Computed values

| compound | symmetry | method | reflectance at 450 nm [%] | reflectance at 550 nm [%] | reflectance at 633 nm [%] | reflectance at 650 nm [%] |
|---|---|---|---|---|---|---|
| NiTi₃S₆ | R3̄ | DFT-r2SCAN | 32 | 35 | 36 | 37 |